Al2In3P4Sb in No. 160 by DFT-PBEsol => unit cell volume (hexagonal axes) 747.0 Å³, number of formula units Z 3
PdMo in No. 166 by MEAM (force field) => unit cell volume (hexagonal axes, Z = 3) 91.06 Å³
CsHTe in No. 11 by DFT-r2SCAN => unit cell volume (6 atoms) 242.1 Å³
NbKTe2 in No. 194 by DFT-r2SCAN => unit cell volume (Z = 2) 226.9 Å³